Calculated properties

r²SCAN0 run on Hf5 Mo1 O36 Sr24 in P-3, #147 finished: mass density = 6.00 g cm⁻³, energy relative to the most stable decomposition products = 63 meV/atom
r²SCAN+rVV10 run on InTe4 glass (remark: a learned potential made the glass) finished: ρ = 5.731 g cm⁻³, CN_avg = 2.87, avg. bond length = 2.859 Å, formation energy per atom = -0.104 eV/atom